Simulation summary

| Crystal | Space group | measured | Functional | Remark | B/G ratio | Longitudinal speed of sound [km/s] | Speed of sound (transverse waves) [km/s] | vm [km/s] | Debye temperature [K] | Minimal lattice thermal conductivity (k_min) [W/mK] |
|---|---|---|---|---|---|---|---|---|---|---|
| samarium gallium garnet | Ia-3d | longitudinal speed of sound 6.421 km/s (garnet, cubic, 293 K, Hill average of single-crystal constants, ultrasonic pulse), transverse speed of sound 3.522 km/s (garnet, 293 K, Hill average of single-crystal elastic constants, ultrasonic pulse), Debye temperature 510.5 K (garnet, cubic, 293 K, from elastic constants, Hill average of single-crystal constants, ultrasonic pulse) | r²SCAN | - | 2.01 | 6.50 | 3.56 | 3.97 | 516 | 1.4 |
| Cu4AgZn8 | I4/mmm | - | r²SCAN | metallic, and in good metals electrons carry most of the heat | 2.10 | 4.66 | 2.52 | 2.81 | 350 | 0.94 |
| Ni3Pt4Al2 | C2/m | - | r²SCAN | metallic, and in good metals electrons carry most of the heat | 2.87 | 4.78 | 2.33 | 2.62 | 329 | 0.94 |
| NaNiFeF6 | P-31c | - | r2SCAN+U | - | 1.97 | 4.68 | 2.57 | 2.87 | 367 | 1.0 |
| TeSO5 | P-1 | - | r2SCAN+rVV10 | - | 1.79 | 4.34 | 2.46 | 2.73 | 343 | 0.91 |
| Sr2InGaSe5 | Cmc21 | - | r2SCAN+rVV10 | - | 2.10 | 3.72 | 2.01 | 2.24 | 225 | 0.49 |
| SrLa4Al4TiO15 | Cmmm | - | r²SCAN | - | 1.51 | 7.88 | 4.68 | 5.18 | 692 | 1.9 |
| Y3Mg2Ir2PtZn | Amm2 | - | r²SCAN | metallic, and in good metals electrons carry most of the heat | 2.86 | 4.13 | 2.02 | 2.27 | 248 | 0.62 |
| CaLa3Fe4O12 | Pm | - | r2SCAN+U | metallic, and in good metals electrons carry most of the heat | 2.15 | 6.78 | 3.63 | 4.05 | 529 | 1.5 |
| Sc2VAl3 | R-3m | - | r²SCAN | metallic, and in good metals electrons carry most of the heat | 1.31 | 7.53 | 4.63 | 5.11 | 579 | 1.4 |
| lithium perrhenate | P-1 | - | r²SCAN | - | 1.74 | 3.24 | 1.85 | 2.05 | 251 | 0.65 |
| Ca6AgGa | I4/mmm | - | r²SCAN | metallic, and in good metals electrons carry most of the heat | 1.60 | 4.21 | 2.46 | 2.73 | 252 | 0.49 |
| C22H16N2O14 | P-1 | - | r2SCAN+rVV10 | - | 2.04 | 4.31 | 2.35 | 2.62 | 370 | 1.1 |
| Hf2PdGa | Amm2 | - | r²SCAN | metallic, and in good metals electrons carry most of the heat | 2.53 | 4.30 | 2.19 | 2.45 | 276 | 0.69 |
| C8H12N2S2Zn2 | Cmc21 | - | r2SCAN+rVV10 | - | 1.85 | 4.82 | 2.70 | 3.01 | 424 | 1.3 |
| Ba2LaCu2CoO7 | Pmmm | - | r2SCAN+U | - | 1.99 | 5.54 | 3.04 | 3.39 | 420 | 1.1 |
| BaNi4O8 | R-3m | - | r2SCAN+U | - | 2.14 | 5.82 | 3.12 | 3.49 | 434 | 1.2 |
| Ba2Ir2Ga5 | P4/mmm | - | r²SCAN | metallic, and in good metals electrons carry most of the heat | 2.13 | 3.64 | 1.96 | 2.18 | 219 | 0.48 |
| BaSc2F8 | C2/m | - | r²SCAN | - | 2.66 | 5.95 | 2.98 | 3.34 | 431 | 1.2 |
| Mg2In7 | P-31m | - | r²SCAN | metallic, and in good metals electrons carry most of the heat | 5.68 | 2.64 | 0.99 | 1.13 | 115 | 0.30 |
| tavorite-type lithium nickel fluorosulfate | - | - | r2SCAN+U | - | 2.09 | 5.86 | 3.17 | 3.54 | 476 | 1.4 |
| Na2US3 | C2/m | - | r²SCAN | - | 1.62 | 4.04 | 2.35 | 2.61 | 272 | 0.60 |
| Sc4CoRu | P4/mmm | - | r²SCAN | metallic, and in good metals electrons carry most of the heat | 1.68 | 5.49 | 3.16 | 3.51 | 388 | 0.91 |
| Cr2MnZnN | Amm2 | - | r²SCAN | metallic, and in good metals electrons carry most of the heat | 1.46 | 6.17 | 3.69 | 4.09 | 524 | 1.4 |